First-principles data

Hf1 N3 Ti1 V1 (space group P3m1); PET-OMat-S (machine-learned potential); unit-cell volume (6 atoms): 60.72 Å³
CaPdTeO6 (space group P312); SevenNet-l3i5 (machine-learned potential); unit-cell volume (Z = 1): 122.4 Å³
As2 Ge2 Mg2 P1 Sb1 (space group C2); MS2; unit-cell volume: 406.7 Å³; number of formula units Z: 2
Pd7PtIn2Al2 (space group Pm); r²SCAN; unit-cell volume: 186.5 Å³; number of formula units Z: 1